[r2SCAN] La3Pt4P4 in Immm: reflectivity (450 nm) = 38 %, reflectivity (550 nm) = 42 %, reflectivity (633 nm) = 42 %, reflectivity (650 nm) = 43 %